{"compound": "LaPPt", "space_group": "No. 187", "method": "TPSS", "cell volume V (Z = 1) [Å³]": 63.23}
{"compound": "LaScGaN3", "space_group": "I4mm", "method": "DFT-PBEsol", "cell volume V (Z = 2) [Å³]": 160.4, "volume per atom [Å³]": 13.36}
{"compound": "InNi5", "space_group": "No. 189", "method": "SevenNet-0 (machine-learned potential)", "cell volume V (Z = 1) [Å³]": 73.33, "volume per atom [Å³]": 12.22}
{"compound": "LiS2Y", "space_group": "No. 141", "method": "r2SCANh", "cell volume V [Å³]": 329.1, "number of formula units Z": 4, "volume per atom [Å³]": 20.57}
{"compound": "B2H13Li3Zn2", "space_group": "No. 5", "method": "DFT-PBE", "cell volume V (Z = 2) [Å³]": 415.6}
{"compound": "Ba2MnTeO6", "space_group": "Fm-3m", "method": "hybrid DFT (HSE06)", "cell volume V [Å³]": 554.8, "number of atoms in the cell": 40}
{"compound": "DyPd7Au4", "space_group": "P-1", "method": "DFT (r2SCAN)", "cell volume V [Å³]": 197.5, "number of formula units Z": 1, "volume per atom [Å³]": 16.46}
{"compound": "CuFeNa2O4", "space_group": "No. 166", "method": "r2SCAN+U", "cell volume V (hexagonal axes) [Å³]": 247.9, "number of atoms in the cell": 24}
{"compound": "GaNiO5V", "space_group": "No. 15", "method": "r2SCAN+U", "cell volume V [Å³]": 373.8, "number of atoms in the cell": 32, "volume per atom [Å³]": 11.68}
{"compound": "BaGa2Te4", "space_group": "No. 125", "method": "hybrid DFT (HSE06)", "cell volume V (Z = 2) [Å³]": 499.5}
{"compound": "Ge5PbSi4", "space_group": "No. 44", "method": "SevenNet-0 (machine-learned potential)", "cell volume V [Å³]": 480.7, "number of formula units Z": 2}
{"compound": "Ge2MgY2", "space_group": "No. 71", "method": "DFT (r2SCAN)", "cell volume V (10 atoms) [Å³]": 224.7, "volume per atom [Å³]": 22.47}
{"compound": "BeF4O4P2", "space_group": "No. 5", "method": "PBE0", "cell volume V (22 atoms) [Å³]": 372.9}
{"compound": "Ga2Mg2O2Se3", "space_group": "No. 164", "method": "optPBE-vdW", "cell volume V (9 atoms) [Å³]": 173.5}
{"compound": "MoNbSe6W", "space_group": "No. 8", "method": "r2SCAN+D3(BJ)", "cell volume V [Å³]": 374.9, "number of formula units Z": 2, "volume per atom [Å³]": 20.83}
{"compound": "AlAsBN", "space_group": "No. 38", "method": "r2SCAN+D3(BJ)", "cell volume V [Å³]": 128.5, "number of formula units Z": 2, "volume per atom [Å³]": 16.06}
{"compound": "NaGaO2", "space_group": "R-3m", "method": "DFT (LDA)", "cell volume V (hexagonal axes, 12 atoms) [Å³]": 141.9}
{"compound": "AuCuHf2Zr2", "space_group": "No. 12", "method": "DFT-PBEsol", "cell volume V (12 atoms) [Å³]": 232.5}
{"compound": "MgAlSiN3", "space_group": "P21", "method": "HSE06+D3", "cell volume V [Å³]": 122.9, "number of formula units Z": 2}
{"compound": "pyrite-type CoPS", "method": "r2SCAN+rVV10", "cell volume V (Z = 4) [Å³]": 156.5}
{"compound": "NiPtSn8", "space_group": "C222", "method": "DFT-PBEsol", "cell volume V [Å³]": 456.8, "number of formula units Z": 2}
{"compound": "C2Pt2Ti3", "space_group": "No. 164", "method": "DFT (r2SCAN)", "cell volume V [Å³]": 88.48, "number of formula units Z": 1, "volume per atom [Å³]": 12.64}
{"compound": "CdFeO6Ti2", "space_group": "No. 26", "method": "PBE+U", "cell volume V [Å³]": 218.8, "number of atoms in the cell": 20}
{"compound": "bcc Ar", "method": "rVV10", "cell volume V [Å³]": 69.06, "number of atoms in the cell": 2}